{"formula": "MgZn3O4", "sg": "Pm-3m", "xc": "DFT-r2SCAN", "volume of the conventional unit cell [Å³]": 76.98, "number of atoms in the cell": 8, "volume per atom [Å³]": 9.623}
{"formula": "Ni3PdPt2", "sg": "P3m1", "xc": "HSE12", "remark": "doubtful", "volume of the conventional unit cell [Å³]": 82.85, "number of atoms in the cell": 6, "volume per atom [Å³]": 13.81}
{"formula": "zircon-type scandium orthophosphate", "sg": "I41/amd", "xc": "PET-OMAD-S (machine-learned potential)", "volume of the conventional unit cell [Å³]": 251.2, "number of formula units Z": 4}
{"formula": "AlGa2NAs2", "sg": "I-4m2", "xc": "DFT-HSE06", "volume of the conventional unit cell [Å³]": 221.0, "number of atoms in the cell": 12}
{"formula": "PbHg3Sr2", "sg": "P3m1", "xc": "DFT-r2SCAN", "volume of the conventional unit cell [Å³]": 178.9, "number of atoms in the cell": 6}
{"formula": "TiYSbO6", "sg": "P312", "xc": "DFT-r2SCAN", "volume of the conventional unit cell (Z = 1) [Å³]": 112.5}
{"formula": "Al2Au2Sn", "sg": "P3m1", "xc": "DFT-r2SCAN", "volume of the conventional unit cell (5 atoms) [Å³]": 104.7}
{"formula": "Re3Mo4Ta3Li4N16", "sg": "Amm2", "xc": "DFT-PBEsol", "volume of the conventional unit cell (60 atoms) [Å³]": 586.8, "volume per atom [Å³]": 9.780}
{"formula": "Mo2NbSe4Te2", "sg": "Cm", "xc": "r²SCAN+D3(BJ)", "volume of the conventional unit cell [Å³]": 407.7, "number of formula units Z": 2}
{"formula": "Ag4ZnIn2", "sg": "C2/m", "xc": "DFT-PBEsol", "volume of the conventional unit cell (Z = 2) [Å³]": 261.2}
{"formula": "ScGe2BiTe5", "sg": "R3m", "xc": "DFT (LDA)", "volume of the conventional unit cell (hexagonal axes) [Å³]": 782.6, "number of formula units Z": 3}
{"formula": "Pb3PtP2", "sg": "P1", "xc": "DFT-PBE", "volume of the conventional unit cell (12 atoms) [Å³]": 317.2, "volume per atom [Å³]": 26.43}
{"formula": "L12 Al3Li", "xc": "r²SCAN+D3(BJ)-ATM", "volume of the conventional unit cell (4 atoms) [Å³]": 62.94, "volume per atom [Å³]": 15.74}
{"formula": "Al8Ni4CoTi", "sg": "P2/m", "xc": "MACE-MPA-0 (machine-learned potential)", "volume of the conventional unit cell [Å³]": 193.9, "number of formula units Z": 1}
{"formula": "B2 ZnY", "xc": "revPBE", "volume of the conventional unit cell [Å³]": 46.90, "number of formula units Z": 1, "volume per atom [Å³]": 23.45}
{"formula": "AlScN2", "sg": "R3m", "xc": "DFT-r2SCAN", "volume of the conventional unit cell (hexagonal axes) [Å³]": 149.5, "number of formula units Z": 3}
{"formula": "TaVSiC3", "sg": "P3m1", "xc": "DFT-HSE06", "volume of the conventional unit cell [Å³]": 70.73, "number of atoms in the cell": 6}
{"formula": "GaCo2Ir2Mn2Si", "sg": "P-4m2", "xc": "HISS", "volume of the conventional unit cell [Å³]": 104.4, "number of atoms in the cell": 8, "volume per atom [Å³]": 13.04}
{"formula": "Zn5Al6SiO16", "sg": "P2/m", "xc": "DFT-HSE06", "volume of the conventional unit cell (28 atoms) [Å³]": 266.0}
{"formula": "CsI4", "sg": "P21/c", "xc": "r²SCAN+rVV10", "volume of the conventional unit cell (20 atoms) [Å³]": 912.4}
{"formula": "K2B4O7 (potassium tetraborate)", "sg": "P-1", "xc": "PET-OMat (a learned potential that was trained on PBE), at its own relaxed structure and not DFT's", "volume of the conventional unit cell (52 atoms) [Å³]": 650.5}
{"formula": "AuRbI3", "sg": "C2/m", "xc": "rVV10", "volume of the conventional unit cell [Å³]": 817.4, "number of atoms in the cell": 20}
{"formula": "TiAs", "sg": "P63/mmc", "xc": "DFT-PBE", "volume of the conventional unit cell [Å³]": 139.7, "number of formula units Z": 4, "volume per atom [Å³]": 17.46}
{"formula": "Hf4CN", "sg": "Cmmm", "xc": "DFT-r2SCAN", "volume of the conventional unit cell [Å³]": 188.7, "number of atoms in the cell": 12, "volume per atom [Å³]": 15.72}
{"formula": "HfMoSi", "sg": "P4/nmm", "xc": "DFT-r2SCAN", "volume of the conventional unit cell (Z = 2) [Å³]": 100.1}
{"formula": "Pd (palladium)", "xc": "PET-MAD-S 1.6 (machine-learned potential)", "volume of the conventional unit cell (4 atoms) [Å³]": 59.56}
{"formula": "K6OTe2", "sg": "Fm-3m", "xc": "DFT-r2SCAN", "volume of the conventional unit cell [Å³]": 1217, "number of formula units Z": 4}
{"formula": "In3Ag2Au5", "sg": "C2/c", "xc": "MACE-MPA-0 (machine-learned potential)", "volume of the conventional unit cell [Å³]": 808.4, "number of formula units Z": 4}
{"formula": "MoCuCs3SeS4", "sg": "P21/m", "xc": "r²SCAN+rVV10", "volume of the conventional unit cell [Å³]": 687.6, "number of formula units Z": 2, "volume per atom [Å³]": 34.38}
{"formula": "GaCa2SeBr5", "sg": "P3m1", "xc": "r²SCAN+rVV10", "volume of the conventional unit cell [Å³]": 272.9, "number of atoms in the cell": 9}
{"formula": "Hg6S5Se", "sg": "C2/m", "xc": "SevenNet-l3i5 (machine-learned potential)", "volume of the conventional unit cell [Å³]": 532.6, "number of atoms in the cell": 24}
{"formula": "L10 titanium aluminide", "xc": "DFT-PBEsol", "volume of the conventional unit cell (2 atoms) [Å³]": 31.53}